Simulation summary

| Formula | Space group | Case | Theory | Remark | Energy relative to the parallel start [meV per Co atom] |
|---|---|---|---|---|---|
| Ca₂CdCo₃ | R3̄m | spins up-up-down | DFT-HSE06 | doubtful | 207.1 |